Calculated properties

Formula	Space group	Theory	Result
Mo6SnSi	P4/mmm, tetragonal	r2SCAN	unit cell volume 125.4 Å³; number of formula units Z 1
Sb2Se2S	R3m	r2SCAN+rVV10	unit-cell volume (hexagonal axes, Z = 3) 392.8 Å³; volume per atom 26.18 Å³
Ba2ZnSb2	Ibam	r2SCAN	conventional cell volume 723.6 Å³; number of formula units Z 4; volume per atom 36.18 Å³
Rh4CuAl5	P4/mmm	SOGGA11	volume of the unit cell (10 atoms) 135.4 Å³
SrSn4Se2S3	Imm2	HISS+SOC	unit-cell volume 528.4 Å³; number of formula units Z 2; volume per atom 26.42 Å³
Ir	P63/mmc, hexagonal	r2SCAN	conventional cell volume 56.92 Å³; number of atoms in the cell 4
Mg2AgAlSe4	I-42m	PBEsol	conventional cell volume 401.4 Å³; number of atoms in the cell 16
Sn3SiGe4	Cm, monoclinic	r2SCAN	volume of the unit cell 431.8 Å³; number of formula units Z 2